Simulation summary

AgAlSnS4 (I-4), Be on Al's site / the study of a defect (r2SCAN, along one configuration coordinate) / room-temperature spectral width of the acceptor emission 0.29 eV / Huang-Rhys factor of the defect 7.3
Na4Zn3Se5 (Pnma), As on Se's site / r²SCAN / room-temperature spectral width of the acceptor emission 0.41 eV